- Cu$_{2}$MgSiS$_{4}$ (I$\bar{4}$2m): DFT (r2SCAN) band gap pressure coefficient 68.8 meV/GPa, calculated derivative of the band gap with respect to ln V -5.59 eV, calculated direct band gap deformation potential ∂E$_{g}$,dir/∂ln V -5.59 eV, bulk modulus under hydrostatic loading 81.2 GPa